## AgCuCdSnSe4 [I-4], In_Cd center
HSE06 results
transition level ε(+1/0) measured from the VBM: 0.61 eV
transition level ε(+1/0) measured down from the CBM: 0.00 eV

## ScTi5N6 [C2/m]
mTASK results
electronic density of states near the Fermi level (within about 0.4 eV): 0.339 states/eV per atom

## tetragonal trirutile CrTa2O6
r2SCAN results
Cr spin moment magnitude (with SOC): 2.47 μB

## NiPdPt2 [P4/mmm]
r2SCAN results
ε_2 at 0.5 eV excluding the intraband (Drude) term: 127
ε_2 at 0.75 eV excluding the intraband (Drude) term: 79
ε_2 at 1 eV excluding the intraband (Drude) term: 46
ε_2 at 1.25 eV excluding the intraband (Drude) term: 32
ε_2 at 1.5 eV excluding the intraband (Drude) term: 28
ε_2 at 2 eV excluding the intraband (Drude) term: 20

## La5Al2As [I4/mcm]
r2SCAN results
As NQCC (absolute value): 66.9 MHz
highest nuclear quadrupole resonance frequency of arsenic: 33.5 MHz

## PbHgSn2Se4 [Pmmm]
HSE06 results
calculated band-gap energy: 0.00 eV

## cubic titanium carbide (100) deposited on cubic LaZn(100)
r²SCAN+rVV10 results
ideal work of separation: 2.23 J/m^2
closest atomic contact across the interface: 1.98 angstrom
contact potential difference (CPD): 0.483 eV

## Mg2AgZn6 [C2/m]
r2SCAN results
silver 4d density of states at the Fermi energy per eV per silver atom: 0.024
zinc 3d density of states at the Fermi energy per eV per zinc atom: 0.005